DFT results

Within r2SCAN+rVV10, monoclinic CuF2 in P21/c is found to have a modulus of rigidity (G) of 30 GPa and a Young modulus of 82 GPa.